Formula & Space group & Method & Result \\
\hline
BaCeCuTe$_3$ & Cmcm & r²SCAN+rVV10 & unit cell volume 782.6 Å³; number of formula units Z 4; volume per atom 32.61 Å³ \\
Y3Cr6Si2 & I-42m & DFT-PBE & unit cell volume 770.4 Å³; number of atoms in the cell 44; volume per atom 17.51 Å³ \\
La$_2$AgAuIn$_2$Ga$_4$ & C2 & OFR2 & unit cell volume 432.3 Å³; number of atoms in the cell 20; volume per atom 21.61 Å³ \\
CaFeO$_2$Br & P4mm & r²SCAN+rVV10 & unit cell volume (5 atoms) 84.95 Å³ \\